Calculations on CsHgIBr2 in P4/mmm with DFT-r2SCAN yield a volume of the unit cell (5 atoms) of 190.2 Å³. With r2SCAN+U, we obtain for LiNi4FeF12 in I41md a volume of the unit cell of 794.2 Å³, a number of atoms in the cell of 72 and a volume per atom of 11.03 Å³. Calculations on Th2Se3S3 in Pm with MACE-MPA-0+D3(BJ) (machine-learned potential) yield a volume of the unit cell of 211.2 Å³ and a number of formula units Z of 1. With vdW-DF3-opt2, we obtain for Ta4CoSi in I422 a volume of the unit cell of 187.5 Å³ and a number of atoms in the cell of 12. With DFT-r2SCAN, we obtain for K2Mg3AgSb3 in P-6 a volume of the unit cell of 1012 Å³, a number of formula units Z of 4 and a volume per atom of 28.10 Å³. Calculations on YAgMo2O8 in P-3m1 with DFT-r2SCAN yield a volume of the unit cell (Z = 1) of 201.3 Å³ and a volume per atom of 16.77 Å³. Calculations on MgNi2B2 in I4/mmm with DFT (LDA) yield a volume of the unit cell of 94.68 Å³ and a number of formula units Z of 2. Calculations on 5H-BaVO3 with SevenNet-0 (machine-learned potential) yield a volume of the unit cell (25 atoms) of 337.7 Å³. Calculations on Mg2GeO4 in I-42d with DFT-PBEsol yield a volume of the unit cell (Z = 4) of 338.2 Å³ and a volume per atom of 12.08 Å³. With CHGNet 0.3.0 (machine-learned potential), we obtain for LaMoN3 in P21/m a volume of the unit cell (Z = 2) of 171.2 Å³ and a volume per atom of 17.12 Å³. With DFT-r2SCAN, we obtain for cubic RbNiF3 in Pm-3m a volume of the unit cell (Z = 1) of 66.87 Å³ and a volume per atom of 13.37 Å³. Calculations on cubic perovskite SrZrO3 with SevenNet-l3i5 (machine-learned potential) yield a volume of the unit cell (Z = 1) of 73.95 Å³ and a volume per atom of 14.79 Å³. With PET-OMat-S (machine-learned potential), we obtain for RuRhCo in I4mm a volume of the unit cell (6 atoms) of 77.18 Å³. With PET-OMAD-S (machine-learned potential), we obtain for Ba6Se3TeS2 in C2/m a volume of the unit cell of 845.7 Å³, a number of formula units Z of 2 and a volume per atom of 35.24 Å³. With DFT-PBEsol, we obtain for Cd2Sn2SSeTe2 in R3m a volume of the unit cell (hexagonal axes, 24 atoms) of 620.9 Å³. Calculations on Ca2CuO2Cl in R-3m with LDA+U yield a volume of the unit cell (hexagonal axes, Z = 3) of 305.9 Å³. With r2SCAN+rVV10, we obtain for GaMo3N5 in Pna21 a volume of the unit cell of 779.0 Å³ and a number of atoms in the cell of 72. With DFT-PBEsol, we obtain for SrPdMnGe2 in I-4m2 a volume of the unit cell (10 atoms) of 190.6 Å³ and a volume per atom of 19.06 Å³. Calculations on SrCdSn2O6 in R-3 with DFT-HSE06 yield a volume of the unit cell (hexagonal axes) of 828.0 Å³, a number of atoms in the cell of 60 and a volume per atom of 13.80 Å³. Calculations on MgAsSe3 in R-3 with MACE-MPA-0+D3(BJ) (machine-learned potential) yield a volume of the unit cell (hexagonal axes, 30 atoms) of 729.1 Å³. Calculations on Hf4NiPd in P4/mcc with DFT-r2SCAN yield a volume of the unit cell of 223.7 Å³ and a number of atoms in the cell of 12. Calculations on W3Al in Pm-3n with DFT-r2SCAN yield a volume of the unit cell of 122.6 Å³ and a number of atoms in the cell of 8. With DFT-r2SCAN, we obtain for Sc2CrMoN5 in P-1 a volume of the unit cell (Z = 2) of 204.3 Å³. Calculations on cubic BaZrO3 in Pm-3m with WC yield a volume of the unit cell of 73.33 Å³ and a number of atoms in the cell of 5.